Q: What does r2SCAN give for orthorhombic FeHoC<sub>2</sub> (Amm2, no. 38) (remark: With all its spins parallel, the crystal lies 12 meV per spin above this order in r2SCAN, which is far less than in the model. So its spins don't follow the model, and none of these values can be relied on)?
A: The T<sub>N</sub> (without 4f moments) is 279 K, the MFA critical temperature neglecting the 4f magnetic moments is 345 K, the magnon energy bandwidth is 145 meV and the maximum magnon velocity is 45 km s⁻¹.